DFT results

LDA gives MgAs2O6 (No. 12) a cell volume V of 214.8 Å³, a number of atoms in the cell of 18 and a volume per atom of 11.93 Å³.
PBE+D3(BJ) gives CuI-V a cell volume V (Z = 2) of 100.6 Å³.
r²SCAN gives V6RuRh (Cmmm) a cell volume V (Z = 2) of 211.0 Å³.
PBEsol predicts that Si7C (P-43m) has a cell volume V of 137.9 Å³ and a number of formula units Z of 1.